Simulation summary

When hexagonal NbB$_{2}$ is calculated with GGA-PBEsol, the mean linear thermal expansion coefficient at 300 K is 5.655 10⁻⁶/K, the mean Grüneisen parameter at 300 K is 1.713, the heat capacity at constant pressure at 300 K is 49.62 J/(mol K) and the entropy at 298.15 K is 39.57 J/(mol K). Experimentally, it has a linear thermal expansion coefficient of 8 10⁻⁶/K, a heat capacity of 48 J/(mol K) (hexagonal) and a standard entropy of 37.7 J/(mol K) (298 K).
We ran PET-OMAD-S (machine-learned potential) on CdInGaTe$_{4}$ [I$\bar{4}$, No. 82] and found that its mean linear thermal expansion coefficient at 300 K is 6.881 10⁻⁶/K, its mean Grüneisen parameter at 300 K is 0.506, its heat capacity at constant pressure at 300 K is 170.10 J/(mol K) and its entropy at 298.15 K is 318.08 J/(mol K).
When NaCl-type HfC (under an applied pressure of 12 GPa) is calculated with GGA-PBEsol, the mean linear thermal expansion coefficient at 300 K is 4.185 10⁻⁶/K, the mean Grüneisen parameter at 300 K is 1.465, the heat capacity at constant pressure at 300 K is 36.72 J/(mol K) and the entropy at 298.15 K is 36.72 J/(mol K). Measurements on HfC (Fm-3m) at ambient pressure find a linear thermal expansion coefficient of 6.3 10⁻⁶/K (polycrystal, 298 to 1273 K), a heat capacity of 34.43 J/(mol K) (298 K) and a standard entropy of 9.85 cal/(mol K) (298 K).
When AlB2-type LuB$_{2}$ is calculated with GGA-PBEsol, the mean linear thermal expansion coefficient at 300 K is 5.984 10⁻⁶/K, the mean Grüneisen parameter at 300 K is 1.255, the heat capacity at constant pressure at 300 K is 53.31 J/(mol K) and the entropy at 298.15 K is 49.86 J/(mol K).